Simulation summary

## CoIr6Zn [C2/m]
r²SCAN results
average Bader charge of Co: 0.59 e
average Bader charge of Ir: -0.21 e
average Bader charge of Zn: 0.67 e

## MgCo5MnO12 [P1]
r²SCAN+U+rVV10 results
average Bader charge of Mg: 1.77 e
average Bader charge of Co: 1.60 e
average Bader charge of Mn: 2.00 e
average Bader charge of O: -0.98 e

## NbV2Pt8 [C2/m]
r²SCAN results
average Bader charge of Nb: 1.71 e
average Bader charge of V: 1.37 e
average Bader charge of Pt: -0.56 e

## Ta4GeC2S [P-6m2]
r²SCAN results
average Bader charge of Ta: 1.59 e
average Bader charge of Ge: -1.02 e
average Bader charge of C: -2.01 e
average Bader charge of S: -1.33 e